orthorhombic La$_3$CrSe$_6$ [Pnnm] by r²SCAN+rVV10 => effective density of valence states at 300 K 5e+18 per cm³, distance to the next valence band of its spin 0.10 eV, distance to the valence top of the other spin 0.07 eV